Simulation summary

Crystal & Symmetry & Functional & Conventional cell volume [Å³] & Number of atoms in the cell \\
\hline
intermetallic ReNi₈ & No. 139 & HSEsol & 189.2 & 18 \\